| Formula | Symmetry | Functional | Result |
|---|---|---|---|
| Zn3PbS2Se2 | Cmm2, orthorhombic | DFT (PBEsol) | cell volume V 370.5 Å³; number of formula units Z 2 |
| CuNiHfSi2 | I-4m2, tetragonal | hybrid DFT (HSE06) | cell volume V (Z = 2) 137.2 Å³ |
| Mg5Cd3 | Cmmm | MACE-MPA-0 (machine-learned potential) | cell volume V 350.8 Å³; number of formula units Z 2; volume per atom 21.92 Å³ |
| CsRbK2Cl4 | P2/m | PET-OMat-S+D3(BJ) (machine-learned potential) | cell volume V 278.3 Å³; number of formula units Z 1; volume per atom 34.79 Å³ |